DFT results

Sr2SbI in R-3m, temperature: 900, bands: hse06, carriers: electrons, doping: 19
functional: strained cells' levels (r2SCAN, without spin-orbit coupling)
deformation potential constant E1 for electrons: 3.3 eV

LaSc3Se6 in P21/m
functional: strained cells' levels (r2SCAN, without spin-orbit coupling)
deformation potential constant E1 for electrons: 2.4 eV

LaGaSe2 in Pm
functional: strained cells' levels (r2SCAN, without spin-orbit coupling)
deformation potential constant E1 for electrons: 2.2 eV

FeAsTe in P21/c
functional: strained cells' levels (r2SCAN, without spin-orbit coupling)
deformation potential constant E1 for electrons: 2.0 eV

CuGePS in Pca21, temperature: 600, bands: hse06, carriers: electrons, doping: 19
functional: strained cells' levels (r2SCAN, without spin-orbit coupling)
deformation potential constant E1 for electrons: 2.7 eV

AgCuInGaTe4 in I-4
functional: strained cells' levels (r2SCAN, without spin-orbit coupling)
deformation potential constant E1 for electrons: 6.5 eV

Ge4SbTe4 in P3m1, temperature: 300, bands: hse06, carriers: electrons, doping: 19
functional: strained cells' levels (r2SCAN, without spin-orbit coupling)
deformation potential constant E1 for electrons: 2.8 eV

K2Sn2O3 in I213, temperature: 900, bands: hse06, carriers: electrons, doping: 19
functional: strained cells' levels (r2SCAN, without spin-orbit coupling)
deformation potential constant E1 for electrons: 2.1 eV